Calculated properties

La2PdZnAs2O2 (P-4m2) (+1.6% uniaxial strain along [100]) was studied in PBEsol+DMFT, where its electronic heat capacity coefficient γ equals 9.712 mJ/(mol K²).
YScO3 (R-3) was studied in r²SCAN, where its vibrational entropy (50 K) equals 4.0 J/(mol K), its vibrational entropy (100 K) equals 18.5 J/(mol K), its vibrational entropy (200 K) equals 58.0 J/(mol K), its vibrational entropy (298 K) equals 93.5 J/(mol K), its vibrational entropy (600 K) equals 170.0 J/(mol K) and its vibrational entropy (1000 K) equals 231.0 J/(mol K).
WRh2Pt4 (C2/m) was studied in r²SCAN, where its energy above hull equals 25 meV/atom, its cohesive energy equals 6.16 eV/atom, its states at Fermi level equals 0.77 per eV per atom, its unenhanced Sommerfeld coefficient equals 12.74 mJ/(mol K²), its density equals 18.73 g/cm³ and its formation energy with spin-orbit coupling equals -0.212 eV/atom.
Within r2SCAN+rVV10, Te-Ge-S glass (30 at.% Ge and 20 at.% S, balance Te) (remark: a learned potential made the glass) is found to have a vibrational entropy at 300 K of 5.11 k_B per atom and a zero-point energy of 26.3 meV/atom.
Within a learned potential, quasi-harmonic to first order, at constant pressure, on a structure that the potential relaxed and DFT didn't, Sc8CAs6 (Fm-3m) is found to have a heat capacity at constant pressure at 300 K by a learned potential of 344 J/(mol K).
Within r²SCAN, ErV6Sn6 (P6/mmm) (remark: 4f levels left out) is found to have an energy above hull of 0.0 meV/atom, a states at Fermi level of 0.30 per eV per atom, an unenhanced Sommerfeld coefficient of 9.2 mJ/(mol K²), a density of 8.26 g/cm³ and a formation energy with spin-orbit coupling of -0.256 eV/atom.
Within r²SCAN, PdGeTe (Pca21) is found to have an energy above hull of 25 meV/atom, a cohesive energy of 3.72 eV/atom, a states at Fermi level of 0.14 per eV per atom, an unenhanced Sommerfeld coefficient of 0.99 mJ/(mol K²), a density of 8.02 g/cm³ and a formation energy with spin-orbit coupling of -0.304 eV/atom.
Within r²SCAN, Y2Mg17Ru4 (I-42m) is found to have an energy above hull of 76 meV/atom, a cohesive energy of 2.76 eV/atom, a states at Fermi level of 0.51 per eV per atom, an unenhanced Sommerfeld coefficient of 27.8 mJ/(mol K²) and a density of 3.36 g/cm³.
Within r²SCAN, Sr3Pd2Sn2 (Pbcm) is found to have an energy above hull of 0.0 meV/atom, a cohesive energy of 3.68 eV/atom, a states at Fermi level of 0.36 per eV per atom, an unenhanced Sommerfeld coefficient of 5.88 mJ/(mol K²), a density of 6.04 g/cm³ and a formation energy with spin-orbit coupling of -0.809 eV/atom.
V2CAs2 (R-3m) was studied in PBEsol+DMFT, where its electronic heat capacity coefficient γ equals 9.485 mJ/(mol K²).
Within r²SCAN, AgCuIn2Sn2S8 (Imm2) is found to have a vibrational entropy (50 K) of 56 J/(mol K), a vibrational entropy (100 K) of 155 J/(mol K), a vibrational entropy (200 K) of 329 J/(mol K), a vibrational entropy (298 K) of 451 J/(mol K), a vibrational entropy (600 K) of 685 J/(mol K) and a vibrational entropy (1000 K) of 861 J/(mol K).
FePt6Ag (P4/mmm) was studied in r²SCAN, where its energy above hull equals 30 meV/atom, its cohesive energy equals 5.36 eV/atom, its states at Fermi level equals 0.79 per eV per atom, its unenhanced Sommerfeld coefficient equals 14.88 mJ/(mol K²), its density equals 18.29 g/cm³ and its formation energy with spin-orbit coupling equals -0.138 eV/atom.
NaSi (C2/c) was studied in r²SCAN, where its vibrational entropy (50 K) equals 8.4 J/(mol K), its vibrational entropy (100 K) equals 24.2 J/(mol K), its vibrational entropy (200 K) equals 49.4 J/(mol K), its vibrational entropy (298 K) equals 67.0 J/(mol K), its vibrational entropy (600 K) equals 100.2 J/(mol K) and its vibrational entropy (1000 K) equals 125.2 J/(mol K).
Mg3NSb (Pm-3m) was studied in r²SCAN, where its mean linear thermal expansion coefficient at 300 K equals 13.37 10⁻⁶/K, its mean Grüneisen parameter at 300 K equals 1.605, its heat capacity at constant pressure at 300 K equals 109.85 J/(mol K) and its entropy at 298.15 K equals 122.55 J/(mol K).
NaAlTe2 (I4/mcm) was studied in r2SCAN+rVV10, where its vibrational entropy (50 K) equals 30.8 J/(mol K), its vibrational entropy (100 K) equals 72.0 J/(mol K), its vibrational entropy (200 K) equals 128.8 J/(mol K), its vibrational entropy (298 K) equals 165.6 J/(mol K), its vibrational entropy (600 K) equals 233.2 J/(mol K) and its vibrational entropy (1000 K) equals 283.6 J/(mol K).
alpha-Ca3N2 was studied in r²SCAN, where its isochoric heat capacity (50 K) equals 13.0 J/(mol K), its isochoric heat capacity (100 K) equals 47.0 J/(mol K), its isochoric heat capacity (200 K) equals 90.5 J/(mol K), its isochoric heat capacity (298 K) equals 106.5 J/(mol K), its isochoric heat capacity (600 K) equals 120.0 J/(mol K) and its isochoric heat capacity (1000 K) equals 123.0 J/(mol K). In experiments on it, the heat capacity is 113 J/(mol K) (single crystal, 298 K).
MgMoN2 (P63/mmc) was studied in PET-OMAD-S (machine-learned potential), where its lowest optical phonon at the zone centre (negative if imaginary) equals 123.4 cm⁻¹, its mean linear thermal expansion coefficient at 300 K equals 5.742 10⁻⁶/K, its thermal expansion coefficient across the c axis at 300 K equals 4.404 10⁻⁶/K, its thermal expansion coefficient along the c axis at 300 K equals 8.416 10⁻⁶/K, its mean Grüneisen parameter at 300 K equals 1.489 and its heat capacity at constant pressure at 300 K equals 67.44 J/(mol K).
Te0.54Ge0.27As0.19 glass was studied in r2SCAN+rVV10 (remark: a learned potential made the glass), where its vibrational entropy at 300 K equals 5.44 k_B per atom and its zero-point energy equals 22.0 meV/atom.
LuB2C2 (P4/mbm) was studied in r2SCAN, harmonic, where its ratio of the lowest phonon gap's upper edge to its lower (1 if there is no gap) by r2SCAN equals 1.13, its zero-point energy by r2SCAN equals 108.8 meV per atom and its vibrational entropy at 298 K by r2SCAN equals 71.0 J/(mol K).
Within r²SCAN, SnSiP3 (Pnma) is found to have a vibrational entropy (50 K) of 13.5 J/(mol K), a vibrational entropy (100 K) of 41.5 J/(mol K), a vibrational entropy (200 K) of 94.5 J/(mol K), a vibrational entropy (298 K) of 135.0 J/(mol K), a vibrational entropy (600 K) of 215.5 J/(mol K) and a vibrational entropy (1000 K) of 277.5 J/(mol K).
Yb2RuH6 (Fm-3m) was studied in r²SCAN, where its vibrational entropy (50 K) equals 19.8 J/(mol K), its vibrational entropy (100 K) equals 54.9 J/(mol K), its vibrational entropy (200 K) equals 105.3 J/(mol K), its vibrational entropy (298 K) equals 144.9 J/(mol K), its vibrational entropy (600 K) equals 242.1 J/(mol K) and its vibrational entropy (1000 K) equals 335.7 J/(mol K).
Within r2SCAN+U, Ta2VO6 (C2/m) is found to have an isochoric heat capacity (50 K) of 27.0 J/(mol K), an isochoric heat capacity (100 K) of 75.6 J/(mol K), an isochoric heat capacity (200 K) of 136.8 J/(mol K), an isochoric heat capacity (298 K) of 169.2 J/(mol K), an isochoric heat capacity (600 K) of 206.1 J/(mol K) and an isochoric heat capacity (1000 K) of 216.9 J/(mol K).
Within r²SCAN, ordered SrPd2In1.5Ga0.5 (P-4m2) is found to have an energy above hull of 63 meV/atom, a cohesive energy of 3.68 eV/atom, a states at Fermi level of 0.47 per eV per atom, an unenhanced Sommerfeld coefficient of 5.55 mJ/(mol K²) and a density of 7.42 g/cm³.
Within r²SCAN, HfZr2Fe2Pd2As4 (Pm) is found to have an energy above hull of 53 meV/atom, a cohesive energy of 5.01 eV/atom, a states at Fermi level of 0.17 per eV per atom, an unenhanced Sommerfeld coefficient of 4.4 mJ/(mol K²), a density of 8.50 g/cm³ and a formation energy with spin-orbit coupling of -0.762 eV/atom.